Formula & Symmetry & Case & Theory & Median mean free path (MFP) of heat-conducting phonons [nm] & Median group velocity of heat-carrying phonons [km/s] & Median τph (heat carriers) [ps] \\
\hline
Ca2ZrTiSi2O10 & P-1 & at 300 K & r2SCAN & 6.8 & 3.5 & 2.1 \\
PtCrSnO6 & P42nm & at 300 K & r2SCAN & 97 & 3.5 & 24 \\
alpha-magnesium sulfate & - & calculated at 600 K & r2SCAN & 7.2 & 3.6 & 2.0 \\
ZnMnIrO6 & P-31c & at 600 K & r2SCAN+U & 21 & 3.0 & 6.4 \\
potassium silicide (KSi) & P-43n & calculated at 300 K & r2SCAN & 21 & 2.1 & 8.6 \\
aluminum (Al) & Fm-3m & calculated at 600 K & r2SCAN & 4.8 & 3.5 & 1.1 \\
Y6WO12 & R-3 & calculated at 300 K & r2SCAN & 43 & 3.3 & 11 \\
ε-Ag3Sn & - & calculated at 300 K & r2SCAN & 4.8 & 1.4 & 3.2 \\
GaAlSb2 & R3m & at 600 K & r2SCAN+rVV10 & 340 & 2.4 & 150 \\
CrSnO2 & P63/mmc & at 300 K & r2SCAN+U & 35 & 4.4 & 7.5 \\
Pb2NdAl3O8 & Pn-3m & calculated at 300 K & r2SCAN & 2.6 & 1.6 & 2.2 \\
CaInAlS4 & Cmcm & calculated at 600 K & r2SCAN & 14 & 2.5 & 5.2 \\
Lu(OH)2Cl & P21/m & calculated at 300 K & r2SCAN+rVV10 & 29 & 2.3 & 11 \\
RbAg2FeV2O8 & P-3 & calculated at 300 K & r2SCAN+U & 24 & 2.2 & 11 \\
gittinsite (CaZrSi2O7) & - & calculated at 300 K & r2SCAN & 7.0 & 3.3 & 2.0 \\
CuRuTeO6 & C2/c & at 300 K & r2SCAN & 25 & 3.1 & 7.6 \\